Q: What does r²SCAN give for Ce4CO3 (No. 166)?
A: The ΔEf is -2.42 eV atom⁻¹.

Q: What does GAM give for CoMo4Nb (No. 216) (remark: not the ground state; doubtful)?
A: The ΔEf is 0.50 eV atom⁻¹.

Task: estimate the r2SCAN+rVV10 result for SnTeSe (No. 31).
Answer: ΔEf -0.27 eV atom⁻¹

Q: What does PBEsol give for B35 iron monogermanide?
A: The ΔEf is -0.20 eV atom⁻¹.

Q: What does r²SCAN give for α-BIBO (No. 5)?
A: The ΔEf is -2.29 eV atom⁻¹.

Task: estimate the r²SCAN result for Zn2Hf (No. 189).
Answer: ΔEf -0.29 eV atom⁻¹

Task: estimate the HSE06 result for Sn4CdMgSr2O12 (No. 146).
Answer: ΔEf -1.99 eV atom⁻¹

Task: estimate the SevenNet-0 (machine-learned potential) result for V6CN2 (P-31m).
Answer: ΔEf -0.85 eV atom⁻¹

Task: estimate the PBEsol result for Ni2CoSi3P6 (No. 5).
Answer: ΔEf -0.29 eV atom⁻¹

Task: estimate the PBEsol result for Fe6AlGaGe4 (Immm).
Answer: ΔEf -0.23 eV atom⁻¹

Task: estimate the rev-vdW-DF2 result for CaCu5-type lanthanum pentanickel (No. 191).
Answer: ΔEf -0.30 eV atom⁻¹
In the lab, it shows a formation enthalpy of -161.4 kJ/mol (298 K, Al solution calorimetry).

Task: estimate the r²SCAN result for Y3Pd2Ga9 (Immm).
Answer: ΔEf -0.71 eV atom⁻¹